{"compound": "Ca4SiBr4", "space_group": "P-43m", "method": "PET-OMAD-S (machine-learned potential)", "unit cell volume (Z = 1) [Å³]": 309.8, "volume per atom [Å³]": 34.43}
{"compound": "Ruddlesden-Popper Sr2ZrO4", "space_group": "I4/mmm", "method": "PBE", "unit-cell volume (Z = 2) [Å³]": 220.1}
{"compound": "InWO4", "space_group": "P2/c", "method": "r2SCAN", "volume of the conventional unit cell [Å³]": 144.5, "number of atoms in the cell": 12, "volume per atom [Å³]": 12.04}
{"compound": "MgCdZn2O4", "space_group": "Pm", "method": "optB88-vdW", "unit cell volume [Å³]": 105.5, "number of atoms in the cell": 8}
{"compound": "CsEuBi", "space_group": "P4/nmm", "method": "r2SCAN+rVV10", "conventional cell volume [Å³]": 282.7, "number of formula units Z": 2, "volume per atom [Å³]": 47.12}
{"compound": "Ca2BN2(N3)", "space_group": "I-4m2", "method": "r2SCAN", "unit cell volume (Z = 2) [Å³]": 230.9}
{"compound": "ZnGePAs", "space_group": "R3m", "method": "SevenNet-0 (machine-learned potential)", "cell volume (hexagonal axes) [Å³]": 264.7, "number of formula units Z": 3, "volume per atom [Å³]": 22.06}
{"compound": "wurtzite indium nitride", "space_group": "P6_3mc", "method": "revTPSS", "conventional cell volume (4 atoms) [Å³]": 62.84}
{"compound": "Pb4CdSe5", "space_group": "R-3m", "method": "PET-OMAD-S (machine-learned potential)", "volume of the unit cell (hexagonal axes, Z = 3) [Å³]": 812.7, "volume per atom [Å³]": 27.09}
{"compound": "orthorhombic tridymite (silica)", "space_group": "C222_1", "method": "SevenNet-0+D3(BJ) (machine-learned potential)", "unit cell volume [Å³]": 350.8, "number of atoms in the cell": 24}
{"compound": "Ga4AsP3", "space_group": "P-43m", "method": "HSE06", "unit cell volume (8 atoms) [Å³]": 167.9}
{"compound": "YNiSb", "space_group": "F-43m", "method": "B3LYP", "unit cell volume [Å³]": 263.4, "number of formula units Z": 4}
{"compound": "Au5Al", "space_group": "P-62m", "method": "r2SCAN+SOC", "unit cell volume [Å³]": 101.2, "number of formula units Z": 1}
{"compound": "Mg2SbAs3", "space_group": "C2", "method": "PBEsol", "conventional cell volume [Å³]": 300.6, "number of atoms in the cell": 12}
{"compound": "K3GdF6", "space_group": "P2_1/c", "method": "optB86b-vdW", "unit cell volume [Å³]": 377.4, "number of formula units Z": 2}
{"compound": "Pd4Au3In2", "space_group": "C2/m", "method": "MACE-MPA-0 (machine-learned potential)", "conventional cell volume [Å³]": 311.8, "number of atoms in the cell": 18}